DFT results

Calculations on a neutral Cl vacancy (V(Cl)) in monoclinic CoCNO2H5Cl2 (space group C2/c, #15) (48-atom cell, from the pure elements) with r²SCAN (remark: doubtful: it includes the strain energy of another functional's geometry) yield a formation energy of 3.0 eV.